r²SCAN predicts that AgCu₇ (Pmmm) has an electron phonon coupling lambda of 0.13, a three lowest branches share of lambda of 20 %, a superconducting temperature of 0.00 K, a superconducting temperature anisotropic of 0.00 K, a Sommerfeld coefficient with phonon enhancement of 6.1 mJ/(K² mol of formula units) and a states of both spins at Fermi level of 0.28 per eV per atom.